r2SCAN gives monoclinic TaCrSi4 (space group C2/m, #12) a worst-axis resistivity scaling figure of merit ρ0 × λ of 29.3 ×10⁻¹⁶ Ω m².
r2SCAN+U+rVV10 predicts that monoclinic Tl2MnBr5 (space group Cm, #8) has a m*_DOS (electrons) of 2.7 m_e, an effective density of states for electrons at T = 300 K of 1.1e+20 per cm³, an energy offset of the next same-spin conduction band of 3.03 eV, an energy of the opposite-spin conduction band minimum above the CBM of 2.54 eV, an effective mass (holes) of 1.5 m_e and a hole density-of-states effective mass of 2.4 m_e.
HSE06 gives the (0001) surface of SrTi(BO3)2 (space group R-3) (ending in half a plane of Sr over BO3, from the bulk band edges) a CBM depth below vacuum of 0.8 eV.
r2SCAN gives Pt2Al3 (space group P-3m1) an intensity reflection coefficient at 450 nm of 46 %, an intensity reflection coefficient at 550 nm of 40 %, an intensity reflection coefficient at 633 nm of 38 % and an intensity reflection coefficient at 650 nm of 38 %.
r2SCAN predicts that the 99Ru Mössbauer spectrum of monoclinic Ca2Ru2Si2B (space group C2/m, #12) has a Ru Mössbauer shift δ (w.r.t. Ru metal) of -0.11 mm/s, an eQV_zz(Ru) of 0.45 mm/s, a Ru-site Vzz of 5.79 ×10²¹ V/m² and an EFG asymmetry parameter η at the Ru site of 0.38.
HISS+SOC predicts that hexagonal V4Ni3 (space group P6/mmm, #191) has a D(E) averaged from about 0.4 eV below to about 0.4 eV above EF of 0.622 states/eV per atom.
r2SCAN predicts that the (111) surface of Ba2CePtO6 (space group Fm-3m) (ending in half a plane of Pt over BaO3) has a surface LUMO depth below the bulk conduction band minimum of 0.76 eV and a half the trace of the surface stress tensor (tensile positive) of -1.3 N/m.
r2SCAN+rVV10 gives Sr2GaGeO6 (space group Fm-3m) a bulk modulus of 179 GPa.
r2SCAN and r2SCAN+rVV10 predicts that rhombohedral CdAl4Sb4S (space group R3m, #160) has a highest infrared-active longitudinal optical mode frequency of 456 cm-1.
PBEsol predicts that hexagonal MoRuCo (space group P63/mmc, #194) (uniaxially strained by +2.25% along [1-100]) has a D(E) averaged from about 0.2 eV below to about 0.2 eV above EF of 0.673 states/eV per atom, an E_strained − E_unstrained of 7.886 meV atom⁻¹ and an axial stress under uniaxial loading (tensile positive) of 8.734 GPa.
WC predicts that hexagonal Ni3Ge (space group P63/mmc, #194) (in the unit cell of Ni3Sn) has a D(E) averaged from about 0.2 eV below to about 0.2 eV above EF of 0.851 states/eV per atom.
PBEsol predicts that monoclinic BaSr7Ge16 (space group Pm, #6) has a ρ_calc of 5.036 g/cm3, a mean nearest-neighbor separation of 2.784 angstrom, a cell length a of 8.748 angstrom, a cell length b of 6.517 angstrom, a cell parameter along the c axis of 11.06 angstrom and a ∠(a, c) of the conventional cell of 90.19 °.
PBEsol+DMFT gives a (100) film of AgNiO2 (about 10 Å thick (on the ordered crystal's own axes), with Se for the outermost O) a largest local d moment surviving at long times in the paramagnet of 1.435 Bohr magnetons and a maximum equal-time d-shell moment of 1.649 Bohr magnetons.
r2SCAN predicts that Ti2MnFePt2Al2 (space group P-4m2) has a G of 103 GPa, a Young's modulus of 263 GPa, a Poisson's ratio of 0.28, a ρ_calc of 9.85 g/cm3, a bulk modulus of 197 GPa and a Ranganathan–Ostoja-Starzewski anisotropy index of 0.14.
r2SCAN shifted to the HSE06 gap predicts that YScGeO5 (space group C2/c) has a refractive index in the long-wavelength limit of 1.89, an electronic dielectric constant of 3.56, a refractive index n (λ = 589 nm) of 1.92, an optical anisotropy Δn in the long-wavelength limit of 0.087, a refractive-index anisotropy at 589 nm of 0.092 and a νd of 44.
r2SCAN+rVV10 predicts that CsCrP2O2Se4S (space group C2) has a convex hull distance ΔE_hull of 377 meV atom⁻¹, an atomization energy per atom of 3.60 eV per atom and a ρ_calc of 3.92 g/cm3.
HSE06 predicts that triclinic Ba2P2TeO9(0 1 1) surface (space group P-1, #2) (outermost layer O, subsurface O and Te, from the bulk band edges) has a surface ionization potential (IP) of 7.4 eV.
HSE06 predicts that orthorhombic MgCd2Te3 (space group Imm2, #44) (temperature: 300) has a BTE-predicted c-direction phonon thermal conductivity κph at 300 K in HSE06 of 5.38 W/mK.
r2SCAN predicts that the (100) surface of VAuAl (space group P4/nmm) (ending in VAuAl over VAuAl) has a half the trace of the surface stress tensor (tensile positive) of 1.0 N/m.
r2SCAN predicts that orthorhombic Zn2In3Ga9 (space group Immm, #71) has an interband part of Im ε(ω) at a photon energy of 0.5 eV of 231, an interband part of Im ε(ω) at a photon energy of 0.75 eV of 131, an interband part of Im ε(ω) at a photon energy of 1 eV of 105, an interband part of Im ε(ω) at a photon energy of 1.25 eV of 90, an interband part of Im ε(ω) at a photon energy of 1.5 eV of 67 and an interband part of Im ε(ω) at a photon energy of 2 eV of 29.
r2SCAN+rVV10 gives orthorhombic La3NiAu3 (space group Imm2, #44) a magnetic moment of 0.0 μ_B/atom.
r2SCAN+rVV10 predicts that tetragonal BaPtSb (space group I41md, #109) has a bulk modulus of 71 GPa.
r2SCAN gives cubic LiEuIrH6 (space group F-43m, #216) a ∂Eg/∂p of -11.8 meV/GPa, a calculated dE_g/d ln V of 0.53 eV, a calculated hydrostatic deformation potential of the lowest direct gap (dE/d ln V) of 0.53 eV, a d(log moment)/d(log volume) of 0.01 and a bulk modulus of 45.3 GPa.
r2SCAN+rVV10 gives Cmcm Sr3Sn2O7(100) on P-4m2 InGaP2(001) [zincblende (100)] a shortest nearest-neighbour distance across the interface of 1.91 angstrom.